Calculated properties

DFT (r2SCAN) run on Li2ThN2 (P-3m1) finished: density = 7.00 g/cm³, energy relative to competing phases = -114 meV per atom, cohesive energy per atom = 4.95 eV per atom; vs experimental value: Li2ThN2 (P-3): density = 6.95 g/cm³ (X-ray density)
DFT (r2SCAN) run on Ba2SrZr2O7 (Cc) finished: density = 5.80 g/cm³, energy relative to competing phases = 21 meV per atom, cohesive energy per atom = 6.57 eV per atom
DFT (r2SCAN) run on CuNaO₂ (R3̄m, no. 166) finished: density = 4.91 g/cm³, cohesive energy per atom = 3.78 eV per atom
r²SCAN+rVV10 run on HfAl₂S₄ (P3̄m1, no. 164) finished: density = 3.88 g/cm³, energy relative to competing phases = 53 meV per atom, cohesive energy per atom = 5.13 eV per atom
r²SCAN+U run on MnCrO₄H₂ (Fdd2, no. 43) finished: density = 4.46 g/cm³, energy relative to competing phases = 19 meV per atom
DFT (r2SCAN) run on Cr₂LiO₄ (P2₁/c, no. 14) finished: density = 4.43 g/cm³, energy relative to competing phases = 30 meV per atom, cohesive energy per atom = 5.15 eV per atom, total density of states (TDOS) at E_F = 0.23 per eV per atom
r²SCAN+rVV10 run on GaMnCu₂ (P4/nmm, no. 129) finished: density = 8.14 g/cm³, energy relative to competing phases = 50 meV per atom, cohesive energy per atom = 3.81 eV per atom, total density of states (TDOS) at E_F = 0.37 per eV per atom
DFT (r2SCAN) run on L12 AlTi₃ (Pm3̄m, no. 221) finished: density = 4.29 g/cm³, energy relative to competing phases = 30 meV per atom, total density of states (TDOS) at E_F = 1.00 per eV per atom; vs experimental value: AlTi3 (P63/mmc): density = 4.2 g/cm³
r²SCAN+U run on CoSi(BO3)2 (R-3) finished: density = 4.12 g/cm³, energy relative to competing phases = 72 meV per atom
DFT (PBE) run on MnO₂ (R3̄m, no. 166) finished: density = 3.73 g/cm³, energy relative to competing phases = 35 meV per atom, cohesive energy per atom = 5.03 eV per atom; vs experimental value: MnO2 (phase not stated): density = 5.03 g/cm³ (given as specific gravity), cohesive energy = 1299.1 kJ/mol, or 4.4881 eV per atom (298 K)
r²SCAN+rVV10 run on CsFe2F6 (Imma) finished: density = 4.21 g/cm³, energy relative to competing phases = -28 meV per atom, cohesive energy per atom = 4.53 eV per atom, total density of states (TDOS) at E_F = 0.51 per eV per atom
r²SCAN+rVV10 run on Lu₂Te₃ (R3̄c, no. 167) finished: density = 7.33 g/cm³, energy relative to competing phases = 42 meV per atom, cohesive energy per atom = 4.85 eV per atom; vs experimental value: Lu2Te3 (Fddd): density = 7.8 g/cm³
DFT (r2SCAN) run on CsF₂ (I4/mmm, no. 139) finished: density = 4.10 g/cm³, energy relative to competing phases = -49 meV per atom, cohesive energy per atom = 2.86 eV per atom
DFT (r2SCAN) run on Fe₃CuSb₂O₈ (R3̄m, no. 166) finished: density = 5.55 g/cm³, cohesive energy per atom = 4.64 eV per atom
DFT (PBE) run on TiMnCa₂O₆ (P2₁/c, no. 14) finished: density = 4.24 g/cm³, energy relative to competing phases = 1 meV per atom, cohesive energy per atom = 5.90 eV per atom
optB86b-vdW run on SnGeF₄ (P2₁, no. 4) finished: density = 4.51 g/cm³, energy relative to competing phases = 5 meV per atom
DFT (r2SCAN) run on CuIr₃Tm₂ (Cm, no. 8) finished: density = 15.97 g/cm³, total density of states (TDOS) at E_F = 0.681 per eV per atom
DFT (PBE) run on CrV4N5 (P-6m2) finished: density = 6.37 g/cm³, energy relative to competing phases = 15 meV per atom, cohesive energy per atom = 6.23 eV per atom, total density of states (TDOS) at E_F = 0.26 per eV per atom
r²SCAN+U+rVV10 run on MnSiO3 (P21/c) finished: density = 3.85 g/cm³, energy relative to competing phases = -5 meV per atom; vs experimental value: density = 3.819 g/cm³ (primitive clinopyroxene)
DFT (r2SCAN) run on B2 FeRh (Pm-3m) finished: density = 9.84 g/cm³, energy relative to competing phases = -33 meV per atom, cohesive energy per atom = 5.29 eV per atom, total density of states (TDOS) at E_F = 0.86 per eV per atom
DFT (r2SCAN) run on ZnInO(BO3) (C2/m) finished: density = 5.68 g/cm³, energy relative to competing phases = 108 meV per atom, cohesive energy per atom = 5.05 eV per atom
DFT (r2SCAN) run on Rh₆Nb₂B (I4/mmm, no. 139) finished: density = 10.90 g/cm³, energy relative to competing phases = 22 meV per atom, cohesive energy per atom = 6.30 eV per atom, total density of states (TDOS) at E_F = 0.55 per eV per atom
DFT (r2SCAN) run on UBi₆O₁₂ (R3̄, no. 148) finished: density = 8.96 g/cm³, energy relative to competing phases = -13 meV per atom, cohesive energy per atom = 4.55 eV per atom
r²SCAN+rVV10 run on Cu₂Sc (I4/mmm, no. 139) finished: density = 6.50 g/cm³, energy relative to competing phases = -5 meV per atom, cohesive energy per atom = 4.40 eV per atom, total density of states (TDOS) at E_F = 0.36 per eV per atom
DFT (PBE) run on AlCuGd₂ (Fm3̄m, no. 225) finished: density = 7.21 g/cm³, energy relative to competing phases = 61 meV per atom, cohesive energy per atom = 3.85 eV per atom, total density of states (TDOS) at E_F = 0.99 per eV per atom
DFT (r2SCAN) run on ZnOsCoV (P4/nmm, no. 129) finished: density = 12.01 g/cm³, cohesive energy per atom = 4.92 eV per atom, total density of states (TDOS) at E_F = 0.19 per eV per atom
r²SCAN+rVV10 run on IrTaBa₂Se₆ (Pnnm, no. 58) finished: density = 7.23 g/cm³, energy relative to competing phases = 41 meV per atom, cohesive energy per atom = 5.03 eV per atom
DFT (r2SCAN) run on ZrIn2 (Cmmm) finished: density = 8.01 g/cm³, cohesive energy per atom = 3.89 eV per atom, total density of states (TDOS) at E_F = 0.352 per eV per atom
r²SCAN+U run on CoBiF₆ (P1̄, no. 2) finished: density = 5.41 g/cm³, energy relative to competing phases = 51 meV per atom
DFT (r2SCAN) run on Co₂TeSe₃ (P2₁, no. 4) finished: density = 7.33 g/cm³, energy relative to competing phases = 31 meV per atom, cohesive energy per atom = 3.48 eV per atom, total density of states (TDOS) at E_F = 0.27 per eV per atom
r²SCAN+U run on Ni₄Na₃O₈ (C2/m, no. 12) finished: density = 4.66 g/cm³, energy relative to competing phases = 0 meV per atom
DFT (r2SCAN) run on AgLi₃H (P4/mmm, no. 123) finished: density = 3.25 g/cm³, cohesive energy per atom = 2.19 eV per atom, total density of states (TDOS) at E_F = 0.24 per eV per atom